The (100) face of TlZrF₇ (space group P2₁/c) was studied in r2SCAN, where its CO adsorption energy using the regularized-restored SCAN (r²SCAN) functional equals -0.33 eV. Within r2SCAN, the (011̄2) face of CaTi₂N₃ (space group P3̄m1) (slab: large) is found to have a CO adsorption energy using the regularized-restored SCAN (r²SCAN) functional of -1.19 eV.